Computed values

Q: What does r2SCAN+rVV10 give for RhGeS3 [P21/m, no. 11]?
A: The energy above hull is 71 meV/atom, the cohesive energy is 4.28 eV/atom, the states at Fermi level is 0.33 per eV per atom, the unenhanced Sommerfeld coefficient is 3.90 mJ/(mol K²) and the density is 4.92 g/cm³.

Q: What does r2SCAN give for Sc4TaRu5 [P4/mmm]?
A: The energy above hull is 18 meV/atom, the cohesive energy is 6.18 eV/atom, the states at Fermi level is 0.49 per eV per atom, the unenhanced Sommerfeld coefficient is 11.6 mJ/(mol K²), the density is 8.90 g/cm³ and the formation energy with spin-orbit coupling is -0.624 eV/atom.

Task: estimate the r2SCAN result for IrNiCo2Sc4 [R-3m, no. 166].
Answer: energy above hull 9 meV/atom, cohesive energy 5.24 eV/atom, states at Fermi level 0.35 per eV per atom, unenhanced Sommerfeld coefficient 6.64 mJ/(mol K²), density 7.12 g/cm³ and formation energy with spin-orbit coupling -0.569 eV/atom

Q: What does r2SCAN+rVV10 give for SnBa3N [P63/mmc, no. 194]?
A: The energy above hull is 13 meV/atom, the cohesive energy is 3.77 eV/atom, the states at Fermi level is 0.65 per eV per atom, the unenhanced Sommerfeld coefficient is 7.65 mJ/(mol K²), the density is 5.37 g/cm³ and the formation energy with spin-orbit coupling is -0.785 eV/atom.

Task: estimate the r2SCAN result for La2Pt4Al3Ge [P-4m2].
Answer: energy above hull 24 meV/atom, cohesive energy 5.69 eV/atom, states at Fermi level 0.53 per eV per atom, unenhanced Sommerfeld coefficient 12.6 mJ/(mol K²), density 10.33 g/cm³ and formation energy with spin-orbit coupling -1.146 eV/atom

Q: What does r2SCAN+rVV10 give for Sb2O2(SO4) [P21212]?
A: The isochoric heat capacity (50 K) is 39.6 J/(mol K), the isochoric heat capacity (100 K) is 79.2 J/(mol K), the isochoric heat capacity (200 K) is 127.8 J/(mol K), the isochoric heat capacity (298 K) is 157.5 J/(mol K), the isochoric heat capacity (600 K) is 198.9 J/(mol K) and the isochoric heat capacity (1000 K) is 214.2 J/(mol K).

Task: estimate the r2SCAN result for Zn2EuGe2 [P4/nmm, no. 129].
Answer: energy above hull 0.0 meV/atom, cohesive energy 3.03 eV/atom, states at Fermi level 0.29 per eV per atom, unenhanced Sommerfeld coefficient 3.40 mJ/(mol K²) and density 7.29 g/cm³

Q: What does r2SCAN give for 12442-type Fe4Ca2KAs4F2?
A: The energy above hull is 18 meV/atom, the cohesive energy is 4.21 eV/atom, the states at Fermi level is 0.41 per eV per atom, the unenhanced Sommerfeld coefficient is 12.5 mJ/(mol K²) and the density is 4.73 g/cm³.

Q: What does r2SCAN give for RhNi3Fe2 [Cmmm, no. 65]?
A: The energy above hull is 48 meV/atom, the cohesive energy is 4.91 eV/atom, the states at Fermi level is 0.62 per eV per atom, the unenhanced Sommerfeld coefficient is 8.76 mJ/(mol K²) and the density is 9.26 g/cm³.

Task: estimate the r2SCAN result for Al6Au2Pt [Immm, no. 71].
Answer: energy above hull 0.0 meV/atom, cohesive energy 4.44 eV/atom, states at Fermi level 0.32 per eV per atom, unenhanced Sommerfeld coefficient 6.84 mJ/(mol K²), density 7.78 g/cm³ and formation energy with spin-orbit coupling -0.691 eV/atom

Task: estimate the r2SCAN+rVV10 result for Ba3Zn2Sb4 [C2/m].
Answer: energy above hull 10 meV/atom, cohesive energy 3.28 eV/atom, states at Fermi level 0.10 per eV per atom, unenhanced Sommerfeld coefficient 2.16 mJ/(mol K²), density 5.75 g/cm³ and formation energy with spin-orbit coupling -0.927 eV/atom

Task: estimate the r2SCAN result for CuSr2F6 [Cmce, no. 64].
Answer: vibrational entropy (50 K) 21.6 J/(mol K), vibrational entropy (100 K) 72.0 J/(mol K), vibrational entropy (200 K) 171.0 J/(mol K), vibrational entropy (298 K) 245.7 J/(mol K), vibrational entropy (600 K) 392.4 J/(mol K) and vibrational entropy (1000 K) 504.0 J/(mol K)

Task: estimate the r2SCAN result for Ge2SiO6 [C2/c, no. 15].
Answer: vibrational entropy (50 K) 17.1 J/(mol K), vibrational entropy (100 K) 47.7 J/(mol K), vibrational entropy (200 K) 108.9 J/(mol K), vibrational entropy (298 K) 161.1 J/(mol K), vibrational entropy (600 K) 282.6 J/(mol K) and vibrational entropy (1000 K) 387.9 J/(mol K)

Task: estimate the r2SCAN result for Zn2Cu3La2 [Cmcm, no. 63].
Answer: energy above hull 33 meV/atom, cohesive energy 3.45 eV/atom, states at Fermi level 0.64 per eV per atom, unenhanced Sommerfeld coefficient 10.57 mJ/(mol K²) and density 7.18 g/cm³

Q: What does PBEsol+DMFT give for CoTeI [Pmmn, no. 59] (uniaxial [100] strain of +2.4%)?
A: The electronic heat capacity coefficient γ is 3.831 mJ/(mol K²).

Q: What does r2SCAN give for Lu3Pd4 [R-3]?
A: The energy above hull is 0.0 meV/atom, the cohesive energy is 5.17 eV/atom, the states at Fermi level is 0.36 per eV per atom, the unenhanced Sommerfeld coefficient is 5.95 mJ/(mol K²) and the density is 11.69 g/cm³.

Task: estimate the PET-OMAD-S (machine-learned potential) result for CdMg3Se4 [Cm, no. 8].
Answer: mean linear thermal expansion coefficient at 300 K 3.611 10⁻⁶/K, mean Grüneisen parameter at 300 K 0.345, heat capacity at constant pressure at 300 K 186.96 J/(mol K) and entropy at 298.15 K 297.76 J/(mol K)

Task: estimate the r2SCAN result for SnAl5Sr2Ba3 [P-6m2, no. 187].
Answer: energy above hull 45 meV/atom, cohesive energy 3.21 eV/atom, states at Fermi level 0.41 per eV per atom, unenhanced Sommerfeld coefficient 10.7 mJ/(mol K²), density 4.04 g/cm³ and formation energy with spin-orbit coupling -0.399 eV/atom

Q: What does r2SCAN give for Y4C2PH [Cmcm, no. 63]?
A: The energy above hull is 0.0 meV/atom, the cohesive energy is 5.58 eV/atom, the states at Fermi level is 0.008 per eV per atom, the unenhanced Sommerfeld coefficient is 0.16 mJ/(mol K²) and the density is 4.83 g/cm³.

Q: What does PBEsol give for Mg2PtAg [Fm-3m]?
A: The lowest optical phonon at the zone centre (negative if imaginary) is 90.00 cm⁻¹, the mean linear thermal expansion coefficient at 300 K is 16.33 10⁻⁶/K, the mean Grüneisen parameter at 300 K is 2.079, the heat capacity at constant pressure at 300 K is 97.04 J/(mol K) and the entropy at 298.15 K is 144.56 J/(mol K).

Q: What does PBEsol+DMFT give for NiTeBr [C2/m, no. 12]?
A: The electronic heat capacity coefficient γ is 6.063 mJ/(mol K²).

Task: estimate the r2SCAN+U result for pseudobrookite TiFe2O5.
Answer: isochoric heat capacity (50 K) 14.4 J/(mol K), isochoric heat capacity (100 K) 53.6 J/(mol K), isochoric heat capacity (200 K) 117.6 J/(mol K), isochoric heat capacity (298 K) 151.2 J/(mol K), isochoric heat capacity (600 K) 184.8 J/(mol K) and isochoric heat capacity (1000 K) 193.6 J/(mol K)
When it is measured, the heat capacity is 164.3 J/(mol K) (pseudobrookite, 298 K).

Task: estimate the r2SCAN result for Hf2Zr3Co2 [C2/m].
Answer: energy above hull 89 meV/atom, cohesive energy 5.75 eV/atom, states at Fermi level 0.97 per eV per atom, unenhanced Sommerfeld coefficient 15.96 mJ/(mol K²), density 9.24 g/cm³ and formation energy with spin-orbit coupling -0.150 eV/atom

Task: estimate the r2SCAN result for BaGa2GeS6 [P1].
Answer: vibrational entropy (50 K) 43 J/(mol K), vibrational entropy (100 K) 113 J/(mol K), vibrational entropy (200 K) 229 J/(mol K), vibrational entropy (298 K) 313 J/(mol K), vibrational entropy (600 K) 478 J/(mol K) and vibrational entropy (1000 K) 603 J/(mol K)

Task: estimate the r2SCAN result for GaFeSrP [P4/nmm, no. 129].
Answer: energy above hull 146 meV/atom, cohesive energy 3.77 eV/atom, states at Fermi level 0.45 per eV per atom, unenhanced Sommerfeld coefficient 4.24 mJ/(mol K²) and density 4.81 g/cm³

Q: What does r2SCAN+rVV10 give for SnHgAg2Se4 [Pmn21, no. 31]?
A: The vibrational entropy (50 K) is 96.0 J/(mol K), the vibrational entropy (100 K) is 184.0 J/(mol K), the vibrational entropy (200 K) is 303.2 J/(mol K), the vibrational entropy (298 K) is 378.4 J/(mol K), the vibrational entropy (600 K) is 516.0 J/(mol K) and the vibrational entropy (1000 K) is 616.8 J/(mol K).

Task: estimate the r2SCAN result for Nb2MnRu [Fm-3m].
Answer: energy above hull 121 meV/atom, cohesive energy 5.69 eV/atom, states at Fermi level 0.82 per eV per atom, unenhanced Sommerfeld coefficient 7.72 mJ/(mol K²) and density 9.32 g/cm³

Q: What does r2SCAN give for CsCOF3 [P21/c]?
A: The vibrational entropy (50 K) is 45.6 J/(mol K), the vibrational entropy (100 K) is 88.8 J/(mol K), the vibrational entropy (200 K) is 144.0 J/(mol K), the vibrational entropy (298 K) is 183.6 J/(mol K), the vibrational entropy (600 K) is 267.6 J/(mol K) and the vibrational entropy (1000 K) is 337.8 J/(mol K).

Task: estimate the r2SCAN result for Y2RuPdC [P4/mmm].
Answer: energy above hull 42 meV/atom, cohesive energy 5.82 eV/atom, states at Fermi level 0.51 per eV per atom, unenhanced Sommerfeld coefficient 6.05 mJ/(mol K²) and density 7.05 g/cm³

Task: estimate the r2SCAN result for Al2La2GeS8 [Cmc21, no. 36].
Answer: vibrational entropy (50 K) 38 J/(mol K), vibrational entropy (100 K) 118 J/(mol K), vibrational entropy (200 K) 263 J/(mol K), vibrational entropy (298 K) 370 J/(mol K), vibrational entropy (600 K) 581 J/(mol K) and vibrational entropy (1000 K) 744 J/(mol K)

Q: What does r2SCAN+rVV10 give for amorphous Ta74Al16Zr10 oxide (remark: a learned potential made the glass)?
A: The vibrational entropy at 300 K is 2.36 k_B per atom and the zero-point energy is 73.9 meV/atom.

Q: What does r2SCAN give for bulk CoZn13?
A: The volume change on forming from the elements is -2.44 %, the heat of formation is -65.9 kJ/mol and the energy above competing phases is -22.1 kJ/mol.